Simulation summary

| formula | symmetry | case | method | remark | result |
|---|---|---|---|---|---|
| Sc3YS8 | P1 | - | PBEsol | - | energy of formation -1.67 eV/atom |
| Tl2CoBr4 | P21/m | - | r2SCAN+U+rVV10 | - | shear modulus 4.8 GPa; Young's modulus 13.2 GPa; Poisson ratio 0.37; density 5.88 g/cm³; hydrostatic bulk modulus 17.0 GPa; universal anisotropy index 9.7 |
| Ag5Y2 | Ibam | - | r²SCAN | - | reflectance (450 nm) 52 %; reflectance (550 nm) 54 %; reflectance (633 nm) 60 %; reflectance (650 nm) 61 % |
| Cd2Zn2S3Te | R3m | - | PBEsol | - | energy of formation -0.57 eV/atom |
| NdRbTe4 | P4/nbm | - | r2SCAN+rVV10 | - | elastic constant (C11) 61.2 GPa; elastic constant (C12) 34.4 GPa; elastic constant (C13) 13.5 GPa; elastic constant (C33) 37.9 GPa; elastic constant (C44) 13.9 GPa; elastic constant (C66) 38.8 GPa |
| Mo2WSe2S4 | P-6m2 | - | r2SCAN+rVV10 | - | electrons per atom (filled shells, W 5d) 5.0; band centre from the valence band top (filled shells, W 5d) -2.95 eV; electrons per atom (filled shells, Mo 4d) 5.1; band centre from the valence band top (filled shells, Mo 4d) -3.78 eV; electrons per atom (filled shells, Se 4p) 4.2; band centre from the valence band top (filled shells, Se 4p) -3.49 eV |
| AlGaZnTe4 | I-4 | mobile electrons | HSE06 + spin-orbit coupling | - | Seebeck coefficient at 600 K (doping 1e+18 per cm³) -475 μV/K; Seebeck coefficient at 600 K (doping 1e+19 per cm³) -282 μV/K; Seebeck coefficient at 600 K (doping 1e+20 per cm³) -127 μV/K; Seebeck coefficient at 600 K (doping 1e+21 per cm³) -71 μV/K |
| B6C | R-3m | - | r2SCAN + spin-orbit coupling | The undoped crystal's own electrons and holes change the coefficient by 10 μV/K or more up to 10²¹ per cm³ at 300 K, up to 10²¹ at 600 K and up to 10²¹ at 900 K, and the second set's often at heavier doping and lower temperature too. Those values hang on the overlap, and on giving electrons and holes the same relaxation time. r2SCAN can close a real gap | undoped carriers of each sign (300 K) 3.7e+20 per cm³; undoped carriers of each sign (600 K) 4.7e+20 per cm³; undoped carriers of each sign (900 K) 5.9e+20 per cm³ |